Simulation summary

| Crystal | Space group | Case | Functional | Result |
|---|---|---|---|---|
| V2W2Cr | C2/m | - | r²SCAN | elastic shear modulus 89.8 GPa; elastic modulus (E) 241 GPa; Poisson coefficient 0.34; mass density 12.5 g/cm^3; inverse volume compressibility 259 GPa; universal elastic anisotropy (AU) 0.56 |
| gamma′-Ni3Al | Pm-3m, No. 221 | neutral missing Al atom, Al-rich | r²SCAN | energy of formation 3.66 eV |
| LaGe3 | P63/mmc, No. 194 | - | r²SCAN | electron occupation of the 4p subshell per germanium atom 2.5; germanium 4p band centre (filled states only, Fermi level at zero) -3.44 eV |
| TiWIr6 | P-6m2, No. 187 | - | LDA | DOS near EF (about ±0.2 eV) 0.411 states/eV per atom |